First-principles data

ordered YSb0.5As0.5 (space group P4/mmm, #123) was studied in DFT (LDA), where its unit cell volume equals 102.6 Å³, its number of atoms in the cell equals 4 and its volume per atom equals 25.64 Å³.

Within r2SCAN+U, V6BaO16 (space group Cm, #8) is found to have a unit cell volume (46 atoms) of 829.8 Å³ and a volume per atom of 18.04 Å³.

Ni5PdGe3 (space group Amm2) was studied in SOGGA, where its unit cell volume (18 atoms) equals 216.1 Å³ and its volume per atom equals 12.00 Å³.

Within DFT (r2SCAN), HgAg2SiS4 (space group I-42m, #121) is found to have a unit cell volume of 358.6 Å³, a number of atoms in the cell of 16 and a volume per atom of 22.41 Å³.

Within vdW-DF3-opt2, molybdenum borocarbide (Mo2BC) (space group Cmcm, #63) is found to have a unit cell volume (16 atoms) of 165.1 Å³.

Within DFT (r2SCAN), monoclinic Cr3Se4 (space group C2/m) is found to have a unit cell volume (14 atoms) of 280.1 Å³.

Within DFT-PBEsol, RbGaBrCl2 (space group P1) is found to have a unit cell volume of 334.1 Å³ and a number of formula units Z of 2.

NiGeO3 (space group Cmcm, #63) was studied in rigid-ion Morse (force field), where its unit cell volume (20 atoms) equals 185.5 Å³.

Within r2SCAN+rVV10, CdNa2Te2 (space group Ibam, #72) is found to have a unit cell volume of 613.2 Å³, a number of formula units Z of 4 and a volume per atom of 30.66 Å³.

L12 YPt3 (space group Pm-3m) was studied in DFT-PBEsol, where its unit cell volume equals 67.07 Å³ and its number of formula units Z equals 1.

SnPtO4 (space group I4_1md, #109) was studied in hybrid DFT (HSE06), where its unit cell volume (Z = 4) equals 272.4 Å³ and its volume per atom equals 11.35 Å³.

Sc3SeBr7 (space group P3m1, #156) was studied in r2SCAN+rVV10, where its unit cell volume equals 315.4 Å³ and its number of formula units Z equals 1.

Hf2Ti2BiSb (space group I4mm) was studied in DFT (r2SCAN), where its unit cell volume (Z = 2) equals 249.0 Å³.

Within HSE06+D3, Ga5AlIn2Te4S4 (space group Cm, #8) is found to have a unit cell volume of 873.6 Å³ and a number of atoms in the cell of 32.

Within PET-MAD-S 1.6 (machine-learned potential), ZnCd4MgS6 (space group P3m1, #156) is found to have a unit cell volume (Z = 1) of 287.2 Å³.

CoBrCl (space group I2_12_12_1, #24) was studied in r2SCAN+U, where its unit cell volume (Z = 4) equals 344.4 Å³.

Ga2CoZr (space group Cmcm, #63) was studied in PET-OMat-S (machine-learned potential), where its unit cell volume (16 atoms) equals 248.9 Å³.

AlLaO (space group P4/nmm, #129) was studied in MACE-MPA-0 (machine-learned potential), where its unit cell volume (6 atoms) equals 133.0 Å³ and its volume per atom equals 22.17 Å³.

CaSr4Si2 (space group C2/m, #12) was studied in DFT (r2SCAN), where its unit cell volume equals 4959 Å³ and its number of atoms in the cell equals 140.

LiNi7 (space group Fm-3m) was studied in DFT-PBEsol, where its unit cell volume (Z = 4) equals 330.4 Å³.

Within DFT (LDA), Al2Ba2Se5 (space group P-3m1, #164) is found to have a unit cell volume (Z = 1) of 261.9 Å³ and a volume per atom of 29.10 Å³.

AuMn2Se4 (space group Fd-3m, #227) was studied in DFT (r2SCAN), where its unit cell volume equals 1232 Å³ and its number of formula units Z equals 8.

NbW2TiO8 (space group Cmm2, #35) was studied in DFT-PBE, where its unit cell volume equals 273.7 Å³ and its number of atoms in the cell equals 24.

Within hybrid DFT (HSE06), Al3H6B2C3P5O20 (space group P2_1, #4) is found to have a unit cell volume of 923.5 Å³ and a number of formula units Z of 2.